Within PBE0, tetragonal Ti2BiLiO6 (#99) is found to have a conventional cell volume (Z = 1) of 128.1 Å³.
tetragonal TiMg3SrN4 (#88) was studied in DFT-r2SCAN, where its conventional cell volume (144 atoms) equals 1927 Å³.
orthorhombic ordered MoGe0.5Si1.5 (#39) was studied in DFT-r2SCAN, where its conventional cell volume (24 atoms) equals 331.1 Å³.
orthorhombic MnVTi (#38) was studied in DFT-r2SCAN, where its conventional cell volume equals 341.0 Å³ and its number of atoms in the cell equals 24.